First-principles data

With DFT-PBEsol, we obtain for Hf4O3N2 in C2/m a unit cell volume of 214.0 Å³ and a number of formula units Z of 2.
With DFT-PBEsol, we obtain for GaP a unit cell volume (Z = 4) of 160.7 Å³.
With DFT-PBE, we obtain for Ge2HfSnO6 in P4/mmm a unit cell volume of 135.4 Å³, a number of atoms in the cell of 10 and a volume per atom of 13.54 Å³.
With SevenNet-l3i5 (machine-learned potential), we obtain for VCoNi2 in P4/mmm a unit cell volume of 44.48 Å³ and a number of formula units Z of 1.
Calculations on AlCu in R-3m with DFT-PBE yield a unit cell volume (hexagonal axes, 6 atoms) of 82.32 Å³ and a volume per atom of 13.72 Å³.
Calculations on BaCaSbF in P4/nmm with DFT-HSE06 yield a unit cell volume of 239.0 Å³ and a number of atoms in the cell of 8.
Calculations on PbCd4Se5 in C2/m with DFT-r2SCAN yield a unit cell volume (Z = 2) of 482.7 Å³ and a volume per atom of 24.13 Å³.
Calculations on C15 TaV2 with DFT-r2SCAN yield a unit cell volume of 357.8 Å³ and a number of atoms in the cell of 24.
Calculations on In2TeS4 in I4/m with r²SCAN+rVV10 yield a unit cell volume (14 atoms) of 357.7 Å³ and a volume per atom of 25.55 Å³.
Calculations on VPdSi in Pnma with HSE03 (remark: doubtful) yield a unit cell volume of 172.6 Å³ and a number of atoms in the cell of 12.
Calculations on Au3Ag3Sn2 in Pmm2 with DFT-PBEsol yield a unit cell volume (Z = 1) of 150.6 Å³.
Calculations on Cs2Hg3CdF12 in R-3m with DFT-r2SCAN yield a unit cell volume (hexagonal axes) of 1124 Å³, a number of formula units Z of 3 and a volume per atom of 20.82 Å³.
Calculations on ordered In0.5Ga0.5Sb in P3m1 with DFT-PBE yield a unit cell volume (4 atoms) of 132.4 Å³.
With vdW-DF3-opt2, we obtain for Bi2MgTiO6 in Cm a unit cell volume of 275.0 Å³ and a number of atoms in the cell of 20.
Calculations on Zr3Ti3Ge2P in P-62m with mBEEF yield a unit cell volume of 155.6 Å³ and a number of atoms in the cell of 9.
With PET-MAD-S 1.6+D3(BJ) (machine-learned potential), we obtain for In4BAs3Sb2 in Cm a unit cell volume (Z = 2) of 534.4 Å³.